Simulation summary

crystal	symmetry	method	real relative permittivity (n² − k²) at 633 nm	absorptive part ε_2 of the complex permittivity for 633 nm light
YB2C2	I4/mcm	r²SCAN	1.4	4.3